| Formula | Symmetry | Functional | Unit-cell volume [Å³] | Number of formula units Z |
|---|---|---|---|---|
| InGaSSe2 | Cc | r2SCAN+D3(BJ) | 515.7 | 4 |
| GaB2P2Sb | P3m1 | PBEsol+D3(BJ) | 97.12 | 1 |